Simulation summary

ZrOTe [P4/nmm] / PET-OMAD-S (machine-learned potential) / min. optical phonon freq. at Γ (imag. as negative): 66.31 1/cm
tetragonal potassium sodium magnesium phosphide KNaMg$_2$P$_2$ [P4mm, #99], neutral P vacancy defect (site 2 of 2), 24-atom supercell / r2SCAN / mean radial shift ⟨Δr⟩ of the defect's first neighbours (negative if inward): 0.029 Å / largest atomic shift in the host crystal: 0.152 Å